Calculations on the sodium barium strontium arsenide Na2BaSrAs2 (#115) with PBEsol+D3 yield an atomic volume of 31.7 Å3/atom.

With r²SCAN, we obtain for the magnesium cadmium mercury sulfide MgCd2HgS4 (#121) ((001) in-plane biaxial strain of +1%) an atomic volume of 24.9 Å3/atom.